formula	symmetry	system	method	remark	result
Bi3Te2Se2	C2/m	-	G0W0 from r2SCAN	-	hot-electron lifetime at 2 eV (G0W0) 5.1 fs; electron λ_inel (2 eV, G₀W₀) 2.7 nm; electron λ_inel (5 eV, G₀W₀) 2.2 nm; hot-hole lifetime at 2 eV (G0W0) 16.5 fs; hot-hole inelastic mean free path λ_h at 2 eV from one-shot GW 5.3 nm
Cr4Ge2CN	P-3m1	-	r²SCAN	-	V/N 11.8 A^3/atom
ordered Zn₀.₄Cd₀.₆S₀.₂Se₀.₈	Imm2, #44	under biaxial strain of +1.5% in the (001) plane	M06	doubtful: the k-mesh, or the interpolation on it, may be too coarse	theoretical direct gap E_g,dir 2.143 eV
SnBiAs₂ (tin bismuth arsenide)	R3m, #160	-	r2SCAN+rVV10	-	V_zz(Bi) 4.02 ×10²¹ V/m²; η of the EFG at Bi 0.00; magnitude of the Bi quadrupole coupling constant 41.1 MHz; highest-frequency Bi NQR line 6.84 MHz
CuPtTeO₆	C2/c, #15	-	r2SCAN shifted to the HSE06 gap	-	long-wavelength index of refraction 2.32; optical dielectric constant 5.39; n(589 nm) 2.46; long-wavelength birefringence 0.189; Δn at 589 nm 0.217; E_onset (direct absorption, α = 1/μm) 2.66 eV
Sc₃Ir₂Ag intermetallic	P4/mmm, #123	-	r²SCAN	-	hyperbolic spectral bandwidth Δ(ħω) 0.00 eV; average interband ε₂ between 800 and 2500 nm 41
Hf₄Mn₃Cu intermetallic	Pmmm, #47	-	r2SCAN+SOC	-	Cu orbital magnetic moment (spin quantization axis along a) 0.011 Bohr magnetons; orbital magnetic moment of copper with spins along the b axis 0.009 Bohr magnetons
Fe₆O₇F₅	C2, #5	evaluated at temperature T = 600 K	r2SCAN+U	-	lattice thermal conductivity (k_L) 3.4 W/m·K; κ_L (isotopically pure) 3.4 W/m·K; lattice thermal conductivity at a grain size of 100 nm 2.9 W/m·K; lattice thermal diffusivity 0.95 mm²/s; constant-volume heat capacity 3.55 MJ/(m³ K); heat-capacity-weighted relative anharmonic linewidth (% of phonon frequency) 4.8
(010)-oriented Rb₂WF₄Cl₂ surface	C2/m, #12	t_film = 6.2 Å	r²SCAN	-	average nearest-neighbor distance ⟨d_NN⟩ 2.245 Å; distance between the top and bottom atomic planes of the slab 4.828 Å; minimum atomic pair distance r_min 1.858 Å
1T-SnSe2	P-3m1	Se 3d core level, reference: 2H-NbSe2, in space group 194	r²SCAN	-	core-level-to-VBM binding energy difference 52.85 eV; core-level binding energy shift -0.25 eV; initial-state CLS -0.50 eV; final-state part of the XPS binding energy shift 0.25 eV
K₄CdAs₂ (potassium cadmium arsenide)	R3̄m, #166	-	HSE06+SOC	-	intrinsic carrier concentration at 900 K 5.5e+16 cm^-3
RbBiO₂ (rubidium bismuth oxide)	C2/c, #15	-	PBEsol	doubtful	mean κ_lat (T = 300 K) 1.697 W/m·K; κ_l,avg (300 K, no isotope scattering) 1.700 W/m·K